Computed values

We ran r²SCAN on BaHo2O4 (Pnma) (at 600 K) and found that its frequency below which heat is carried in 100 nm grains (50%) is 70 cm-1 and its frequency below which heat is carried in 100 nm grains (90%) is 146 cm-1.
We ran r2SCAN+rVV10 on Dy3 Rb3 S8 U1 (R-3m) and found that its field gradient Vzz (Rb) is -6.19 ×10²¹ V/m², its field gradient's asymmetry (Rb) is 0.48, its quadrupole coupling size (Rb) is 20.0 MHz and its highest NQR line (Rb) is 10.4 MHz.
We ran r²SCAN on La1 O4 Sc1 Sr1 (Cmc2₁) and found that its electron density of states mass is 1.2 m_e, its effective density of conduction states at 300 K is 3.3e+19 per cm³, its distance to the next conduction band is 0.20 eV, its hole mass is 1.5 m_e, its hole density of states mass is 2.5 m_e and its effective density of valence states at 300 K is 9.9e+19 per cm³.
When CaGeS2 (Pmc21) is calculated with r²SCAN, the strongest infrared line is 142 cm-1, the strongest infrared line's intensity is 1058 km/mol, the total infrared intensity is 2418 km/mol and the highest polar longitudinal frequency is 370 cm-1.
We ran r2SCAN shifted to the HSE06 gap on K2 Mg2 O6 Po1 (C2/m) and found that its onset of direct absorption at 1 per μm is 3.87 eV, its theoretical onset above band gap is 0.42 eV, its onset of direct absorption at 10 per μm is 4.00 eV, its direct absorption at 589 nm is 0.00 per μm and its efficiency of an ideal solar cell 0.5 μm thick by direct absorption is 0.2 %.
We ran r²SCAN on the (10-11) facet of C3 Hf1 Nb2 (P-3m1) (Hf-terminated, with C beneath and, on the other side, C-terminated, with Nb, C and Nb beneath) and found that its mean surface energy is 2.65 J/m² and its mean tensile surface stress averaged over directions is 1.3 N/m.
When F2 O5 Pa2 Rb2 (I4/mmm) is calculated with r2SCAN+SOC, the r2SCAN gap with the coupling is 2.51 eV.
When Ca2CrO4Cl (Pbcm) is calculated with r2SCAN+U, the electron density of states mass is 2.4 m_e, the effective density of conduction states at 300 K is 9.3e+19 per cm³, the distance to the next conduction band of its spin is 0.02 eV, the distance to the conduction bottom of the other spin is 0.88 eV, the hole mass is 22 m_e and the hole density of states mass is 11 m_e.
When electrons in the conduction band of silver sulfide (Cmcm) is calculated with r2SCAN+SOC, the Seebeck coefficient at 300 K (doping 1e+18 per cm³) is -397 μV/K, the Seebeck coefficient at 300 K (doping 1e+19 per cm³) is -205 μV/K, the Seebeck coefficient at 300 K (doping 1e+20 per cm³) is -60 μV/K and the Seebeck coefficient at 300 K (doping 1e+21 per cm³) is -40 μV/K.
When the CdTe(110)–TaB₂ interface is calculated with r2SCAN with HSE06 band edges (remark: this method failed a lab check: a barrier's change between two contacts on one III–V crystal; this method failed a lab check: a barrier's change between two nitrides or other such compounds on Si or Ge), the electron barrier is -0.19 eV and the hole barrier is 1.43 eV.
When a randomly mixed alloy of CuRh₂S₃Se (Fd-3m) is calculated with r²SCAN, the volume is 17.5 Å³ per atom.
We ran r²SCAN on α-gallium oxide (R-3c) ((10-10) in-plane biaxial strain of -1.2%) and found that its energy relative to the unstrained cell is 3.515 meV/atom and its mean in-plane stress, positive in tension is -4.913 GPa.
When the (100) facet of Se4 Sn3 (Cmmm) is calculated with r2SCAN+rVV10, the surface energy is 0.26 J/m².
We ran r²SCAN on Co2 Ta2 Zn1 (P4/mbm) and found that its largest spin moment within a sphere is 0.74 μB, its mean spin splitting in the top 1 eV of filled states is 0.059 eV and its mean spin splitting in the bottom 1 eV of empty states is 0.086 eV.
We ran r2SCAN+D3(BJ) on Al1 In1 S2 Se1 (Cmc2₁) ((010) in-plane biaxial strain of -1.5%) and found that its mean electron mass is 0.32 electron masses.
We ran PET-OMat-S (machine-learned potential) on Ag1 Cu3 Se8 Zn2 Zr2 (C2) and found that its bulk modulus is 56 GPa.
When trirutile LiV₂F₆ is calculated with r2SCAN+U, the field gradient Vzz (Li) is -0.05 ×10²¹ V/m², the field gradient's asymmetry (Li) is 0.31, the quadrupole coupling size (Li) is 0.051 MHz, the highest NQR line (Li) is 0.026 MHz, the field gradient Vzz (V) is -4.65 ×10²¹ V/m² and the field gradient's asymmetry (V) is 0.39.
We ran r²SCAN on Sr2NiScPO3 (P4/nmm) and found that its mean Bader charge (Sr) is 1.55 e, its mean Bader charge (Ni) is 0.10 e, its mean Bader charge (Sc) is 1.99 e, its mean Bader charge (P) is -0.84 e and its mean Bader charge (O) is -1.45 e.
We ran r2SCAN+U on EuFeTeO6 (P-31c) (at 300 K) and found that its lattice thermal conductivity (a) is 5.9 W/(m K), its lattice thermal conductivity (b) is 5.9 W/(m K) and its lattice thermal conductivity (c) is 5.6 W/(m K).
We ran r2SCAN+U on Ca1 O12 P3 Ti1 W1 (Cc) and found that its elastic constant (C44) is 49.9 GPa, its elastic constant (C55) is 48.8 GPa, its elastic constant (C66) is 34.1 GPa, its elastic constant (C15) is -6.0 GPa, its elastic constant (C25) is 10.0 GPa and its elastic constant (C35) is -0.8 GPa.
When Ca2 H6 Mn1 (Fm-3m) is calculated with r²SCAN, the mean electron mass is 1.70 electron masses.
When Ge2 Ni1 Ru1 Y1 (I-4m2) is calculated with r²SCAN, the mean Bader basin volume (Y) is 15.3 Å³, the mean Bader basin volume (Ni) is 13.7 Å³, the mean Bader basin volume (Ru) is 18.8 Å³ and the mean Bader basin volume (Ge) is 17.8 Å³.
When a neutral Rh vacancy in RhAu2Bi4 (C2/m) (28-atom cell) is calculated with GGA-PBEsol, the density of states within about 0.4 eV of the Fermi level is 0.478 states/eV per atom.
We ran r2SCAN+rVV10 on Cu2 S1 Te1 (P-4m2) (remark: without scattering by electrons; metallic, and in good metals electrons carry most of the heat; the lattice part leaves out scattering by electrons, so may be too high) and found that its electronic thermal conductivity by Wiedemann Franz at 300 K (r2SCAN) is 34.00 W/(m K), its lattice thermal conductivity along a at 300 K by the Boltzmann equation in r2SCAN is 5.11 W/(m K), its lattice thermal conductivity along b at 300 K by the Boltzmann equation in r2SCAN is 5.11 W/(m K), its lattice thermal conductivity along c at 300 K by the Boltzmann equation in r2SCAN is 5.55 W/(m K), its mean lattice thermal conductivity with one isotope of each element at 300 K by the Boltzmann equation in r2SCAN is 5.34 W/(m K) and its lattice thermal conductivity in its best direction at 300 K by the Boltzmann equation in r2SCAN is 5.55 W/(m K).